Be11C4N2 [C2/m]; r2SCAN+rVV10; unit cell volume (Z = 2): 248.5 Å³